Computed values

* PbSn5Se6 (C2/m), (010) surface, 12.7 Å film: r²SCAN surface IP 4.76 eV
* Ac2NHTe (I-4m2, tetragonal): r²SCAN EFG V_zz (H) 0.00 ×10²¹ V/m², EFG V_zz (Te) 3.74 ×10²¹ V/m², tellurium electric field gradient (EFG) asymmetry parameter 0.00
* CeCr2Si2C (P4/mmm, tetragonal): r²SCAN free-carrier plasma energy without interband screening 2.70 eV, smallest principal Drude plasma energy ħω_p 2.45 eV, ħω of the lowest plasmon 17.03 eV, solar absorptance α_s (opaque) 48 %, daylight transmittance of a 10 nm film 29 %, spectral extent of optical hyperbolicity 0.00 eV
* Rb3ReO5 (P-1, triclinic), gap: HSE06, wavelength: 589, thickness: 500: r²SCAN with independent particles and HSE06's gap, at long wavelengths static refractive index in the independent-particle approximation 1.75, independent-particle birefringence Δn in the long-wavelength limit 0.078
* (11-1) monoclinic Sr2ScSbO6 surface: r²SCAN+rVV10 γ_surf 1.51 J m⁻²
* C16H16CdN6O8 (P-1, triclinic), holes: HSE06 + spin-orbit coupling Seebeck coefficient α for a doping density of 1e+18/cm³ at 300 K 707 uV/K, Seebeck coefficient α for a doping density of 1e+19/cm³ at 300 K 509 uV/K, Seebeck coefficient α for a doping density of 1e+20/cm³ at 300 K 309 uV/K, Seebeck coefficient α for a doping density of 1e+21/cm³ at 300 K 99 uV/K
* a-HfBaON (23.9 at.% Hf, 18.8 at.% Ba, 38.4 at.% O and 18.9 at.% N): r²SCAN+rVV10 (remark: a learned potential made the glass) mass per unit volume 7.323 g cm⁻³, Young's modulus (Y) 74.425 GPa, average cation coordination number 5.759, average nearest-neighbor bond length 2.429 Å, ΔE_f -2.788 eV per atom
* trirutile-type MgTa2O6, tantalum self-interstitial (Ta_i): r²SCAN with HSE06 band edges (5+/3+) charge transition level above the VBM 3.24 eV, (5+/3+) charge transition level below the CBM 1.17 eV, (+/0) charge transition level above the VBM 3.72 eV, (+/0) charge transition level below the CBM 0.69 eV